Calculations on Ga3AlAs4 (space group P-4m2) with DFT-PBEsol yield a lowest zone-center optical phonon frequency (negative if imaginary) of 67.85 cm^-1, a mean linear expansion coefficient α at 300 K of 5.623 10⁻⁶/K, a Grüneisen coefficient at a temperature of 300 K of 0.706, a heat capacity Cp at 300 K of 184.32 J/(mol K) and a third-law entropy at 298.15 K of 253.68 J/(mol K).

With a learned potential, quasi-harmonic to first order, at constant pressure, on a structure that the potential relaxed and DFT didn't, we obtain for NaFe2F6 (space group P312) a constant-pressure heat capacity at 300 K from a machine-learning potential of 196.2 J/(mol K).

With r²SCAN, quasi-harmonic to first order, at constant pressure, with the electrons' part, if any, we obtain for Ge2LaRe4 (space group Cmmm, no. 65) a heat capacity at constant pressure at 300 K (r2SCAN) of 168.7 J/(mol K).

Calculations on ordered Ta0.25Nb0.75 (space group Fm-3m, no. 225) with PET-OMAD-S (machine-learned potential) yield a mean linear expansion coefficient α at 300 K of 8.090 10⁻⁶/K, a Grüneisen coefficient at a temperature of 300 K of 1.638, a heat capacity Cp at 300 K of 24.38 J/(mol K) and a third-law entropy at 298.15 K of 39.02 J/(mol K).

Calculations on ordered Hf0.25Ti0.75N (space group Pm-3m, no. 221) with DFT-PBEsol yield a mean linear expansion coefficient α at 300 K of 6.638 10⁻⁶/K, a Grüneisen coefficient at a temperature of 300 K of 1.829, a heat capacity Cp at 300 K of 38.58 J/(mol K) and a third-law entropy at 298.15 K of 34.26 J/(mol K).

With DFT-PBEsol, we obtain for ordered Sc0.5Ga0.5N (space group P3m1, no. 156) a lowest zone-center optical phonon frequency (negative if imaginary) of 144.7 cm^-1, a mean linear expansion coefficient α at 300 K of 3.565 10⁻⁶/K, a Grüneisen coefficient at a temperature of 300 K of 0.696, a heat capacity Cp at 300 K of 36.98 J/(mol K) and a third-law entropy at 298.15 K of 35.18 J/(mol K).

Calculations on NbRuSb (space group F-43m, no. 216) (element: Sb) with PBEsol, harmonic, at constant volume yield a harmonic lattice specific heat at 298 K computed with the PBEsol functional of 69.9 J/(mol K).

With r²SCAN, harmonic, at constant volume, we obtain for In4NiYb (space group Cmcm, no. 63) a CV(298 K) from r2SCAN harmonic phonons of 145.8 J/(mol K).